Simulation summary

YInS2 [R-3m, #166] by r2SCAN -> unit-cell volume (hexagonal axes, Z = 3) 309.1 Å³
ordered Sn0.8Ge0.2Te [I4, #79] by PBEsol -> unit-cell volume 603.2 Å³, number of atoms in the cell 20
La3Ni6Ga2 [Im-3m] by r2SCAN -> unit-cell volume 748.9 Å³, number of atoms in the cell 44
Mn2GaPb2 [P4/m, #83] by PBE -> volume of the unit cell (10 atoms) 215.7 Å³
CdZnSn2O6 [R3] by PBE -> unit cell volume (hexagonal axes) 382.1 Å³, number of formula units Z 3, volume per atom 12.74 Å³
Fe4GeP3 [Pm] by r2SCAN -> cell volume (Z = 1) 95.20 Å³
As3GaN4 [P3m1, #156] by optB88-vdW -> unit cell volume 130.4 Å³, number of atoms in the cell 8, volume per atom 16.30 Å³
Al4ZrGeSe10 [Amm2, #38] by SevenNet-0 (machine-learned potential) -> unit cell volume 803.6 Å³, number of formula units Z 2
anti-Ruddlesden-Popper Ba4Bi2O by PBEsol -> unit cell volume 504.5 Å³, number of formula units Z 2
Ca3In2Ge4 [C2/m, #12] by SevenNet-0 (machine-learned potential) -> volume of the conventional unit cell (18 atoms) 448.2 Å³
Sr2Ni2Zn15 [R-3m, #166] by r2SCAN -> unit cell volume (hexagonal axes, 57 atoms) 910.3 Å³
Hf3Rh5 [Pbam] by r2SCAN -> volume of the unit cell 257.8 Å³, number of formula units Z 2, volume per atom 16.11 Å³